crystal & symmetry & case & functional & remark & result \\
\hline
orthorhombic NiIrCuGa & Pmmm & - & r2SCAN meta-GGA & - & reflectance (λ = 450 nm) 55 %; reflectance (λ = 550 nm) 56 %; reflectance (λ = 633 nm) 58 %; reflectance (λ = 650 nm) 59 % \\
ZrGeTe4 & Cmc21 & temperature: 300 & HSE06+D3 & - & HSE06 lattice thermal conductivity κ$_{lat}$ in the c direction at 300 K from the phonon Boltzmann equation 3.17 W/mK \\
rhombohedral Fr$_{3}$Zn$_{2}$F$_{8}$ & R-3m & - & r2SCAN meta-GGA & - & magnetization 0.042 T; spin polarization at E$_{F}$ -99 % \\
hexagonal Dy$_{3}$NiAlS$_{7}$ & P6$_{3}$ & - & r2SCAN meta-GGA & 4f levels left out & ΔE$_{hull}$ 1 meV per atom; ρ$_{calc}$ 5.47 g/cm^3; μ$_{net}$ without 4f moments 0.00 μB per formula unit \\
wurtzite GaN & - & Cd–S defect pair (Cd$_\text{Ga}$–S$_\text{N}$) & HSE06 hybrid DFT & - & association energy (isolated defects minus complex) for Fermi level at the valence band maximum 0.15 eV; association energy (isolated defects minus complex) for Fermi level in the middle of the gap 0.57 eV; association energy (isolated defects minus complex) for Fermi level at the conduction band minimum 0.57 eV; association energy (isolated defects minus complex) for neutral defects 3.30 eV \\
(100)-oriented monoclinic MnFeSi$_{2}$ surface & P2$_{1}$ & 8.9 Å film & HSE06 hybrid DFT & doubtful & workfunction 4.3 eV \\
trigonal MgMnTeO$_{6}$ & P312 & - & r2SCAN+U & - & conduction-band effective mass 2.70 m₀ \\
orthorhombic NbNiTe$_{5}$ & Cmcm & - & r2SCAN with spin–orbit coupling & The undoped crystal's own electrons and holes change the coefficient by 10 μV/K or more up to 10²¹ per cm³ at 300 K, up to 10²¹ at 600 K and up to 10²¹ at 900 K, and the second set's often at heavier doping and lower temperature too. Those values, of which some even have their sign reversed, hang on the overlap, and on giving electrons and holes the same relaxation time. r2SCAN can close a real gap. HSE06 gives these bands no gap & n$_{i}$ at 300 K 2.9e+21 cm^-3; n$_{i}$ at 600 K 2.9e+21 cm^-3; n$_{i}$ at 900 K 3e+21 cm^-3 \\
monoclinic BaSiS$_{3}$ & C2/c & - & r2SCAN+rVV10 shifted to the HSE06 gap & - & direct absorption edge (α = 1 μm⁻¹) 4.11 eV; calculated absorption onset relative to the band gap 0.27 eV; direct absorption edge (α = 10 μm⁻¹) 4.59 eV; 589 nm absorption coefficient due to k-conserving transitions 0.00 per μm; ideal solar cell efficiency η (thickness L = 0.5 μm, direct absorption) 0.0 % \\
MgB7 & Imma & - & r2SCAN meta-GGA & - & conduction-band effective mass 0.62 m₀ \\
monoclinic K$_{2}$MgHfTe$_{4}$ & P2/m & - & r2SCAN+rVV10 shifted to the HSE06 gap & - & calculated absorption onset relative to the band gap 0.03 eV; direct absorption edge (α = 10 μm⁻¹) 2.25 eV; 589 nm absorption coefficient due to k-conserving transitions 1.7 per μm; ideal solar cell efficiency η (thickness L = 0.5 μm, direct absorption) 26.4 % \\
huntite-type NdAl₃(BO₃)₄ & - & - & r2SCAN meta-GGA & - & second-order elastic constant C$_{11}$ 400 GPa; second-order elastic constant C$_{12}$ 210 GPa; second-order elastic constant C$_{13}$ 105 GPa; second-order elastic constant C$_{33}$ 257 GPa; second-order elastic constant C$_{44}$ 74.7 GPa; second-order elastic constant C$_{14}$ 22.8 GPa \\